DFT results

| Formula | Space group | measured | Theory | Result |
|---|---|---|---|---|
| ZnIn14Ga intermetallic | Cmmm | - | r2SCAN meta-GGA | E_coh 2.33 eV per atom; D(EF) 0.44 per eV per atom; unrenormalised electronic heat capacity coefficient 16.8 mJ/(mol K²); volumetric mass density 7.22 g cm⁻³ |
| Cr6Rh5Pt | Immm | - | r2SCAN meta-GGA | E_coh 4.69 eV per atom; D(EF) 1.00 per eV per atom; unrenormalised electronic heat capacity coefficient 28.2 mJ/(mol K²); volumetric mass density 10.3 g cm⁻³; formation enthalpy with spin-orbit coupling -0.205 eV per atom |
| Rh2In9 intermetallic | P21/c | - | r2SCAN meta-GGA | E_coh 3.24 eV per atom; D(EF) 0.30 per eV per atom; unrenormalised electronic heat capacity coefficient 7.8 mJ/(mol K²); volumetric mass density 8.53 g cm⁻³ |
| MgIn14Sn intermetallic | Amm2 | - | r2SCAN meta-GGA | E_coh 2.41 eV per atom; D(EF) 0.41 per eV per atom; unrenormalised electronic heat capacity coefficient 15.4 mJ/(mol K²); volumetric mass density 7.00 g cm⁻³; formation enthalpy with spin-orbit coupling 0.002 eV per atom |
| MgCr2B6 (magnesium chromium boride) | Immm | - | r2SCAN meta-GGA | E_coh 5.33 eV per atom; D(EF) 0.37 per eV per atom; unrenormalised electronic heat capacity coefficient 7.74 mJ/(mol K²); volumetric mass density 3.99 g cm⁻³ |
| TiCo2Zn | P4/mmm | - | r2SCAN meta-GGA | E_coh 4.18 eV per atom; D(EF) 0.27 per eV per atom; unrenormalised electronic heat capacity coefficient 2.56 mJ/(mol K²); volumetric mass density 7.73 g cm⁻³ |
| NaZn13-type Co13La | - | - | r2SCAN meta-GGA | E_coh 4.68 eV per atom; D(EF) 0.87 per eV per atom; unrenormalised electronic heat capacity coefficient 28.6 mJ/(mol K²); volumetric mass density 8.52 g cm⁻³ |
| ZnIn5 | C2/m | - | r2SCAN meta-GGA | E_coh 2.18 eV per atom; D(EF) 0.42 per eV per atom; unrenormalised electronic heat capacity coefficient 6.00 mJ/(mol K²); volumetric mass density 7.23 g cm⁻³ |
| Pu3Si2 | P21/c | Pu3Si2 (tetragonal, P4/mbm): density 11.33 g/cm³ | r2SCAN meta-GGA | E_coh 4.38 eV per atom; D(EF) 1.07 per eV per atom; unrenormalised electronic heat capacity coefficient 12.65 mJ/(mol K²); volumetric mass density 11.14 g cm⁻³; formation enthalpy with spin-orbit coupling -0.564 eV per atom |
| V7Si (vanadium silicide) | I4/mmm | - | r2SCAN meta-GGA | E_coh 4.87 eV per atom; D(EF) 1.35 per eV per atom; unrenormalised electronic heat capacity coefficient 25.36 mJ/(mol K²); volumetric mass density 6.09 g cm⁻³ |
| In5GaSn intermetallic | Imma | - | r2SCAN meta-GGA | E_coh 2.50 eV per atom; D(EF) 0.47 per eV per atom; unrenormalised electronic heat capacity coefficient 7.77 mJ/(mol K²); volumetric mass density 6.97 g cm⁻³; formation enthalpy with spin-orbit coupling 0.080 eV per atom |
| In6GaSn2 | P-3m1 | - | r2SCAN meta-GGA | E_coh 2.53 eV per atom; D(EF) 0.56 per eV per atom; unrenormalised electronic heat capacity coefficient 11.88 mJ/(mol K²); volumetric mass density 6.96 g cm⁻³; formation enthalpy with spin-orbit coupling 0.112 eV per atom |